DFT results

A Zn-on-vanadium antisite defect (Zn_V) in α-V2Zn2O7 (in the growth that favours it most) was studied in r2SCAN with HSE06 band edges (remark: further charges may be stable), where its E_form at the VBM (q = -3) equals 11.66 eV.